First-principles data

1. hexagonal Dy3AgGeS7 [P63, No. 173], Al atom occupying a Ge lattice site (Al_Ge): r2SCAN with HSE06 band edges (remark: 4f levels left out) (-/0) acceptor level above the valence band 0.04 eV, (-/0) acceptor level below the conduction band 2.88 eV
2. LaB3O6 [C2/c], Mg on La's site: HSE06 (remark: further charges may be stable) (-/0) acceptor level above the valence band 0.89 eV, (-/0) acceptor level below the conduction band 6.50 eV